r2SCAN predicts that Sm2Pt3Ge5 (space group Ibam) has a modulus of elasticity in shear of 44 GPa.

r2SCAN predicts that CoRh2Al3 (space group P4/mmm) has a modulus of elasticity in shear of 122 GPa, a Young's modulus of elasticity of 304 GPa, a Poisson's ratio ν of 0.25, a crystallographic density D_x of 7.58 g/cm³, a B of 205 GPa and a universal elastic anisotropy (A_U) of 0.06.

r2SCAN+rVV10 predicts that FrYTe2 (space group R-3m) has a modulus of elasticity in shear of 18.1 GPa, a Young's modulus of elasticity of 45.4 GPa, a Poisson's ratio ν of 0.26, a crystallographic density D_x of 5.92 g/cm³, a B of 30.8 GPa and a universal elastic anisotropy (A_U) of 1.1.

r2SCAN+U predicts that LiVO2 (space group C2/m) has a modulus of elasticity in shear of 82.0 GPa, a Young's modulus of elasticity of 203 GPa, a Poisson's ratio ν of 0.24, a crystallographic density D_x of 4.17 g/cm³, a B of 128 GPa and a universal elastic anisotropy (A_U) of 0.76. Measurements on LiVO2 (R-3m) find a density of 4.4 g/cm³.